Simulation summary

SrThBr₆ [R3̄], -1% (0001) biaxial strain / r²SCAN / lowest ω_opt(Γ) (< 0 if imaginary) 36.25 1/cm / average ε_∞ 3.182 / static refractive index n(0) averaged over directions 1.784 / linear birefringence (e-ray index minus o-ray index) 0.006
TaNi₃ [Pmmn] / MACE-MPA-0 (machine-learned potential) / lowest ω_opt(Γ) (< 0 if imaginary) 92.03 1/cm
TaRuNiZn [F4̄3m] / GGA-PBEsol / lowest ω_opt(Γ) (< 0 if imaginary) 170.3 1/cm
ε-CoSi, uniaxial strain ∥ [110]: +2.4%, transverse dimensions constant / r²SCAN / lowest ω_opt(Γ) (< 0 if imaginary) 188.3 1/cm